BaSSeSn (Pmm2, orthorhombic); WC; unit cell volume (4 atoms) 122.9 Å³; volume per atom 30.73 Å³
GeHfO4 (Fmmm, orthorhombic); MACE-MPA-0 (machine-learned potential); unit cell volume 1273 Å³; number of formula units Z 8
BiO3Rb (Fd-3m, cubic); r2SCAN meta-GGA; unit cell volume 1380 Å³; number of atoms in the cell 80
ZrCuGe (Pnma); DFT (PBEsol); unit cell volume 189.1 Å³; number of atoms in the cell 12
HfLiN3Zr (C2/m, monoclinic); DFT (PBEsol) (remark: doubtful: it relaxed to a cell whose proportions differ from the given one's by over 8%); unit cell volume (Z = 4) 276.3 Å³; volume per atom 11.51 Å³
LiBeF3 (R-3); r2SCAN+rVV10; unit cell volume (hexagonal axes) 1073 Å³; number of formula units Z 18; volume per atom 11.92 Å³
NbSi6TaW (I4mm, tetragonal); PET-OMat-S (machine-learned potential); unit cell volume 259.3 Å³; number of formula units Z 2; volume per atom 14.41 Å³
alpha-cristobalite SiO2 (P41212); rigid-ion Morse (force field); unit cell volume (12 atoms) 159.3 Å³
As2In7P2Sb3 (I-4m2, tetragonal); r2SCAN meta-GGA; unit cell volume 851.6 Å³; number of atoms in the cell 28
Ga2AlPAs2 (Imm2); r2SCAN meta-GGA; unit cell volume 263.5 Å³; number of atoms in the cell 12
AgCs4I3 (Cmmm, orthorhombic); r2SCAN+rVV10; unit cell volume (Z = 2) 890.2 Å³
AgAuO (Cmme, orthorhombic); AM05 (remark: doubtful: it relaxed to a cell whose proportions differ from the given one's by over 8%); unit cell volume 202.9 Å³; number of atoms in the cell 12; volume per atom 16.91 Å³